{"formula": "Sc-Co-Pd compound Sc₂CoPd", "sg": "P4/mmm", "xc": "r²SCAN", "C_abs/V of a small sphere in water (400–700 nm) [μm²/μm³]": 19, "C_abs/V of a small sphere in water (700–1350 nm) [μm²/μm³]": 6.7}
{"formula": "LaPd2Ag", "sg": "R-3m", "xc": "r²SCAN", "C_abs/V of a small sphere in water (400–700 nm) [μm²/μm³]": 19, "C_abs/V of a small sphere in water (700–1350 nm) [μm²/μm³]": 7.8}
{"formula": "GeLa₄S₃", "sg": "R3̄m", "xc": "r²SCAN+rVV10", "C_abs/V of a small sphere in water (400–700 nm) [μm²/μm³]": 20, "C_abs/V of a small sphere in water (700–1350 nm) [μm²/μm³]": 17}
{"formula": "Hf-Zr-Au compound HfZr₂Au", "sg": "P4mm", "xc": "r²SCAN", "C_abs/V of a small sphere in water (400–700 nm) [μm²/μm³]": 15, "C_abs/V of a small sphere in water (700–1350 nm) [μm²/μm³]": 4.0}